Calculated properties

DFT (r2SCAN) predicts that Zn6RhNi5 in Cmmm has a nearest neighbours (Ni–Zn) of 2.45 Å and a nearest neighbours (Rh–Zn) of 2.52 Å.